Computed values

* Ge₇Si₅ (space group Pm, monoclinic): PET-MAD-S 1.6 (machine-learned potential) volume of the unit cell (12 atoms) 259.7 Å³, volume per atom 21.64 Å³
* CrPd₄Au (space group Pmmm, orthorhombic): r2SCAN meta-GGA volume of the unit cell 91.32 Å³, number of atoms in the cell 6
* LaAg8Sn4 (space group I4/mcm): r2SCAN meta-GGA unit cell volume 1125 Å³, number of atoms in the cell 52, volume per atom 21.63 Å³
* HfWSi (space group Pnma, orthorhombic): PET-MAD-S 1.6 (machine-learned potential) unit cell volume 197.3 Å³, number of formula units Z 4, volume per atom 16.44 Å³
* Ge₂HfSiO₈ (space group Pmmm, orthorhombic): DFT (PBEsol) volume of the unit cell (Z = 1) 119.3 Å³
* AgAuSe (space group Cmcm, orthorhombic): SevenNet-0 (machine-learned potential) cell volume V (12 atoms) 284.8 Å³, volume per atom 23.73 Å³
* ThHg2 (space group P63/mmc): r2SCAN meta-GGA cell volume (6 atoms) 155.3 Å³
* Ca₃Mg₂Pd₃ (space group P6₃/mcm, hexagonal): r2SCAN meta-GGA cell volume V 358.1 Å³, number of atoms in the cell 16